r²SCAN gives CdAuIn (space group F-43m, no. 216) a unit-cell volume of 278.3 Å³ and a number of atoms in the cell of 12.

GGA-PBEsol gives Ti3Pt2AuO (space group Fd-3m, no. 227) a cell volume of 1595 Å³ and a number of formula units Z of 16.

GGA-PBEsol predicts that Co4PdNi2 (space group Cm, no. 8) has a volume of the unit cell of 155.6 Å³ and a number of atoms in the cell of 14.

GFN1-xTB (tight binding) predicts that B2NAs (space group P3m1) has a unit cell volume of 139.9 Å³ and a number of atoms in the cell of 12.

PBE+U predicts that La2CdVO6 (space group P21/c, no. 14) has a unit-cell volume of 274.6 Å³, a number of formula units Z of 2 and a volume per atom of 13.73 Å³.

GGA-PBEsol gives Ba4Ni (space group Fdd2, no. 43) a unit cell volume (Z = 8) of 1916 Å³.

PBE+D3 predicts that Ga2BAs3 (space group P3m1, no. 156) has a unit cell volume of 121.2 Å³ and a number of formula units Z of 1.

HSE gives ST12 Ge a volume of the conventional unit cell (12 atoms) of 249.1 Å³ and a volume per atom of 20.76 Å³.